With DFT-r2SCAN, we obtain for Tl2SnO3 (Pnma) a mean Tl on-site force constant of 60 N/m, a mean Sn on-site force constant of 364 N/m and a mean O on-site force constant of 155 N/m.
Calculations on MgRh$_2$RuO$_6$ (#146) with DFT-r2SCAN yield a net magnetic moment μ of 0.2 μB per atom.
Calculations on ordered ZnTe$_{0.2}$Se$_{0.8}$ (#160) with r2SCAN with spin–orbit coupling (remark: The undoped crystal's own electrons and holes change the coefficient by 10 μV/K or more up to 10¹⁸ per cm³ at 900 K, and the second set's often at heavier doping and lower temperature too. Those values hang on the gap, and on giving electrons and holes the same relaxation time. r2SCAN usually makes a gap too narrow. HSE06 gives these bands a gap of 1.17 eV) yield an intrinsic conductivity per unit relaxation time (σ/τ) at T = 600 K of 0.0026 ×10¹⁸ per Ω m s and an intrinsic conductivity per unit relaxation time (σ/τ) at T = 900 K of 0.043 ×10¹⁸ per Ω m s.
With DFT-HSE06, we obtain for Li$_2$CaMg$_2$Si$_2$ (#166) a calculated lowest direct bandgap of 1.33 eV, a calculated band gap with SOC of 0.14 eV and a calculated minimum vertical band gap in the presence of SOC of 1.32 eV.
Calculations on ScHfCo$_2$ (#123) with DFT-r2SCAN yield a Sc 3d contribution to N(E$_F$) in states per eV per Sc atom of 0.26, a Hf 5d contribution to N(E$_F$) in states per eV per Hf atom of 0.43 and a Co 3d contribution to N(E$_F$) in states per eV per Co atom of 0.16.
Calculations on Sn(SH)I (#12) with r2SCAN+rVV10 yield a mean Bader atomic volume of tin of 25.1 Å^3, a mean Bader atomic volume of hydrogen of 5.5 Å^3, a mean Bader atomic volume of sulfur of 28.1 Å^3 and a mean Bader atomic volume of iodine of 42.9 Å^3.
With DFT-HSE06, we obtain for TlSnCl3 (R-3) a calculated electronic band gap of 4.2 eV.
Calculations on Ge$_3$Se (#63) with DFT-r2SCAN yield a bulk modulus B of 49 GPa.
With GW (G₀W₀@r2SCAN), we obtain for Al3Ga5P3As4Sb (Pm) a calculated electronic band gap of 1.4 eV.
Calculations on Ca$_2$MgAu$_4$Zn$_3$ (#115) with DFT-r2SCAN yield a stiffness matrix element C$_{11}$ of 74.2 GPa, a stiffness matrix element C$_{12}$ of 63.3 GPa, a stiffness matrix element C$_{13}$ of 74.5 GPa, a stiffness matrix element C$_{33}$ of 108 GPa, a stiffness matrix element C$_{44}$ of 18.4 GPa and a stiffness matrix element C$_{66}$ of 19.5 GPa.
With DFT-r2SCAN, we obtain for Y2AuZn5 (Cmcm) a ρ × λ (worst axis) of 35.3 ×10⁻¹⁶ Ω m².
Calculations on BeSnP$_2$ (#122) (absolute temperature 600 K) with DFT-r2SCAN yield a phononic part of the thermal conductivity of 16 W m-1 K-1, a lattice contribution to thermal conductivity in the isotopically pure limit of 17 W m-1 K-1, a lattice thermal conductivity at a grain size of 100 nm of 6.2 W m-1 K-1, a lattice component of thermal diffusivity of 7.9 mm²/s, a constant-volume heat capacity of 1.97 MJ/(m³ K) and an anharmonic linewidth/frequency (heat-capacity-weighted, %) of 0.79.
With DFT-r2SCAN, we obtain for NiRuPt14 (Amm2) a net magnetic moment μ of 0.0 μB per atom.
Calculations on amorphous Hf54Si25Al21 oxynitride with 30% N with r2SCAN+rVV10 (remark: a learned potential made the glass) yield a Cahill–Pohl κ$_{min}$ at 300 K of 1.0 W m-1 K-1, a high-temperature minimum thermal conductivity (Cahill model) of 1.2 W m-1 K-1, a P-wave velocity V$_P$ of 5.45 km s⁻¹ and a transverse acoustic velocity of 2.92 km s⁻¹.
Calculations on BaLa3Y2ScHfO12 (P-1) with DFT-r2SCAN yield a density of 6.51 g/cm3, an energy above the lowest-energy combination of other phases of 30 meV atom⁻¹ and an atomization energy per atom of 7.06 eV atom⁻¹.
With DFT-PBEsol, we obtain for Sc$_2$Tc$_3$Ga (#194) a bulk modulus B of 177 GPa.